Calculations on ScAlRhTa₃O₆F₁₂ [P3] with r²SCAN+rVV10 yield a formation energy of -3.3 eV per atom.

Calculations on CaY₂Te₂Se₂ [P2/m] with r²SCAN+rVV10 yield a formation energy of -2.0 eV per atom.

Calculations on K₂Ca(TeO₃)₂ [R-3m] with r²SCAN yield a formation energy of -1.8 eV per atom.

Calculations on Ba₂Pd₆BiSb [C2/m] with r²SCAN+rVV10 yield a formation energy of -0.6 eV per atom.

With HSE, we obtain for Ba₂ZnCu [P4/mmm] (remark: doubtful: it includes the strain energy of another functional's geometry) a formation energy of 0.0 eV per atom.

Calculations on Ba₁₇SrCa₉O₂₇ [P3m1] with PBE0 yield a formation energy of -2.7 eV per atom.

With HSE, we obtain for MnGaSbS [R3m] (remark: not the ground state) a formation energy of -0.6 eV per atom.

With r²SCAN+U, we obtain for Ag₃Ni(PO₄)₂ [C2/m] a formation energy of -1.6 eV per atom.